{"compound": "BaSi2As2", "space_group": "P42mc", "method": "r2SCAN+rVV10", "rms displacement along one axis at 298 K (Ba) [Å]": 0.109, "rms displacement along one axis at 298 K (Si) [Å]": 0.085, "rms displacement along one axis at 298 K (As) [Å]": 0.090}
{"compound": "FrF₅", "space_group": "C2/c", "method": "r2SCAN", "theoretical band gap [eV]": 1.28}